crystal & symmetry & system & theory & work function [eV] \\
\hline
rhombohedral scandium iridium silicide (ScIr$_3$Si$_7$) & R$\bar{3}$c & (10$\bar{1}$1)-oriented surface, terminated by a half layer of IrSi, with Si, Si, IrSi and Sc beneath & r2SCAN & 4.62 \\
tetragonal CNTa$_2$(001) surface & P4/mmm & TaC-terminated, with TaN beneath & r2SCAN & 3.66 \\